DFT results

Q: What does r2SCAN+rVV10 give for Fm-3m Cu(111) on P42/mnm ZnSb2O6(100) (remark: this method failed a lab check: work of separation)?
A: The work of interfacial separation is 1.64 J m-2.

Q: What does r2SCAN+rVV10 give for P63/mmc NiSb(10-10) on P63/mmc Mg(10-10)?
A: The work of interfacial separation is 1.85 J m-2, the shortest nearest-neighbour distance across the interface is 2.70 Å and the CPD is 1.18 eV.